First-principles data

SnAlSc (Cmcm)
functional: r2SCAN
5p-projected electron count per Sn site in the occupied bands: 3.0
DOS-weighted average of E − E_F over occupied Sn 5p states: -2.88 eV

InMg16La2 (R3m)
functional: r2SCAN
5p-projected electron count per In site in the occupied bands: 3.6
DOS-weighted average of E − E_F over occupied In 5p states: -2.24 eV

Fe3Gd2Si5 (P4/mnc)
functional: r2SCAN
3p-projected electron count per Si site in the occupied bands: 2.8
DOS-weighted average of E − E_F over occupied Si 3p states: -3.93 eV

Rb4Sc3UTe8 (R-3m)
functional: r2SCAN+rVV10
4p-projected electron count per Rb site in the occupied bands: 6.0
VBM-referenced center of mass of the occupied Rb 4p partial DOS: -12.54 eV
3d-projected electron count per Sc site in the occupied bands: 1.6
VBM-referenced center of mass of the occupied Sc 3d partial DOS: -2.98 eV
6d-projected electron count per U site in the occupied bands: 2.1
5f-projected electron count per U site in the occupied bands: 3.2

Ga6IrBa2 (P-3m1)
functional: r2SCAN
4p-projected electron count per Ga site in the occupied bands: 2.2
DOS-weighted average of E − E_F over occupied Ga 4p states: -2.78 eV

Fe3Ta7B8 (P6/mmm)
functional: r2SCAN
5d-projected electron count per Ta site in the occupied bands: 4.0
DOS-weighted average of E − E_F over occupied Ta 5d states: -3.63 eV
3d-projected electron count per Fe site in the occupied bands: 6.7
DOS-weighted average of E − E_F over occupied Fe 3d states: -2.62 eV
2p-projected electron count per B site in the occupied bands: 2.6
DOS-weighted average of E − E_F over occupied B 2p states: -4.71 eV

AlZn11Zr (C2/m)
functional: r2SCAN
4d-projected electron count per Zr site in the occupied bands: 3.8
DOS-weighted average of E − E_F over occupied Zr 4d states: -2.00 eV
3d-projected electron count per Zn site in the occupied bands: 10
DOS-weighted average of E − E_F over occupied Zn 3d states: -8.08 eV
3p-projected electron count per Al site in the occupied bands: 3.6
DOS-weighted average of E − E_F over occupied Al 3p states: -4.47 eV

Ca4AcO10B3 (Cm)
functional: r2SCAN
2p-projected electron count per O site in the occupied bands: 5.1
VBM-referenced center of mass of the occupied O 2p partial DOS: -2.34 eV

Ag3Ca3P (Cmcm)
functional: r2SCAN
4d-projected electron count per Ag site in the occupied bands: 9.9
DOS-weighted average of E − E_F over occupied Ag 4d states: -4.88 eV
3p-projected electron count per P site in the occupied bands: 5.0
DOS-weighted average of E − E_F over occupied P 3p states: -2.50 eV

PtSrGeSi2 (I4mm)
functional: r2SCAN
5d-projected electron count per Pt site in the occupied bands: 9.0
DOS-weighted average of E − E_F over occupied Pt 5d states: -4.55 eV
4s-projected electron count per Ge site in the occupied bands: 1.5
DOS-weighted average of E − E_F over occupied Ge 4s states: -8.81 eV
4p-projected electron count per Ge site in the occupied bands: 3.1
DOS-weighted average of E − E_F over occupied Ge 4p states: -3.56 eV

AlInBa2 (Amm2)
functional: r2SCAN
5p-projected electron count per Ba site in the occupied bands: 6.0
DOS-weighted average of E − E_F over occupied Ba 5p states: -14.22 eV
5s-projected electron count per In site in the occupied bands: 1.4
DOS-weighted average of E − E_F over occupied In 5s states: -5.20 eV
5p-projected electron count per In site in the occupied bands: 2.9
DOS-weighted average of E − E_F over occupied In 5p states: -1.35 eV

MnCuKS3 (P2_1/m)
functional: r2SCAN
3p-projected electron count per K site in the occupied bands: 6.0
DOS-weighted average of E − E_F over occupied K 3p states: -14.32 eV
3d-projected electron count per Cu site in the occupied bands: 9.6
DOS-weighted average of E − E_F over occupied Cu 3d states: -2.67 eV
3d-projected electron count per Mn site in the occupied bands: 5.3
DOS-weighted average of E − E_F over occupied Mn 3d states: -3.88 eV